According to r2SCAN, orthorhombic Mg3Pd5 (Pbam) has an unscreened Drude plasma frequency ħω_p of 4.54 eV, an unscreened plasma energy (minimum over polarisation directions) of 4.08 eV, a plasmonic quality factor −ε1/ε2 at 633 nm of 0.49, a fraction of incident sunlight absorbed by an opaque specimen of 35 %, a daylight transmittance of a 10 nm film of 28 % and a width of the hyperbolic frequency range of 0.00 eV.

At the PBEsol level, rhombohedral MgZn4Se2Te3 (R3m) shows a calculated smallest direct gap of 0.623 eV.

According to r2SCAN, hexagonal Sr2RhGa3 (P63/mmc) has an EFG Vzz (Ga) of -8.25 ×10²¹ V/m², an electric field gradient asymmetry η at the gallium nucleus of 0.09, an absolute value of the nuclear quadrupole coupling constant of gallium of 34.1 MHz and a maximum gallium nuclear quadrupole resonance (NQR) frequency of 17.1 MHz.

According to r2SCAN, orthorhombic Sr2SnN2 (Cmce) has a total DOS at the Fermi energy calculated with SOC of 0.05 per eV per atom.

At the r2SCAN level, rorisite (CaClF) (P4/nmm) shows an elastic shear modulus of 29.6 GPa, an elastic modulus of 75.5 GPa, a Poisson ratio of 0.28, a volumetric mass density of 3.06 g cm⁻³, a bulk modulus of 53.7 GPa and a universal elastic anisotropy (AU) of 1.1.

At the r2SCAN+rVV10 level, monoclinic Y4Bi2AsTe (P2/m) shows a reflectance at 450 nm of 38 %, a reflectance at 550 nm of 35 %, a reflectance at 633 nm of 35 % and a reflectance at 650 nm of 35 %.

According to r2SCAN+U+rVV10, monoclinic FeCr2O8(NO2) (C2/m) has an avg. spin mag. moment per Fe (own + induced) of 5 Bohr magnetons.

According to r2SCAN+rVV10, trigonal YScAu2Pb2 (P3m1) has a calculated electronic band gap of 0.00 eV.